First-principles data

1. Si₅C₅H₂ (P3m1), gap: HSE06, wavelength: 589, thickness: 500: r2SCAN with independent particles and HSE06's gap, where absorption reaches 1 per μm (remark: by direct transitions alone, 2.49 eV above the indirect gap) photon energy at which the absorption coefficient reaches 1 μm⁻¹ 5.35 eV
2. BaSrLuBiO₆ (Pc), gap: HSE06, wavelength: 302, thickness: 500: r2SCAN with independent particles and HSE06's gap, where absorption reaches 1 per μm (remark: by direct transitions alone, 0.23 eV above the indirect gap) photon energy at which the absorption coefficient reaches 1 μm⁻¹ 3.66 eV